First-principles data

Within r2SCAN+rVV10, orthorhombic CsRbAuAs (Ama2) is found to have a mean electron effective mass of 0.51 electron masses.
Within DFT-PBEsol, tetragonal Sr3BN3 (P4/mmm) is found to have a mean electron effective mass of 0.28 electron masses.
monoclinic BaSr4N2Te2 (C2/m) was studied in DFT-PBEsol (remark: doubtful), where its mean electron effective mass equals 0.20 electron masses.
Within DFT-HSE06, monoclinic Ba2MnP2O8 (C2/m) is found to have a mean electron effective mass of 0.87 electron masses.